Calculated properties

Sc$_{3}$ZrC$_{2}$Sb$_{2}$ in P3m1 was studied in r2SCAN meta-GGA, where its V$_{zz}$ at the Zr nucleus equals 2.09 ×10²¹ V/m², its Zr quadrupolar asymmetry parameter η$_{Q}$ equals 0.00, its magnitude of e²qQ/h at the Zr site equals 8.88 MHz and its highest ν$_{NQR}$(Zr) equals 2.66 MHz.

Within r2SCAN meta-GGA, Y$_{2}$Ir$_{5}$GeB$_{2}$ in P4/mbm is found to have a V$_{zz}$ at the Y nucleus of -5.44 ×10²¹ V/m², an Y quadrupolar asymmetry parameter η$_{Q}$ of 0.37, a V$_{zz}$ at the Ge nucleus of 5.13 ×10²¹ V/m², a Ge quadrupolar asymmetry parameter η$_{Q}$ of 0.00, a magnitude of e²qQ/h at the Ge site of 24.3 MHz and a highest ν$_{NQR}$(Ge) of 4.05 MHz.

C$_{26}$H$_{29}$HgNO$_{3}$ in P1 was studied in r2SCAN+rVV10, where its V$_{zz}$ at the N nucleus equals -11.6 ×10²¹ V/m², its N quadrupolar asymmetry parameter η$_{Q}$ equals 0.03, its magnitude of e²qQ/h at the N site equals 5.74 MHz and its highest ν$_{NQR}$(N) equals 4.35 MHz.

Within r2SCAN meta-GGA, intermetallic LaTl$_{2}$Sn in P4/mmm is found to have a V$_{zz}$ at the Sn nucleus of 22.0 ×10²¹ V/m² and a Sn quadrupolar asymmetry parameter η$_{Q}$ of 0.00.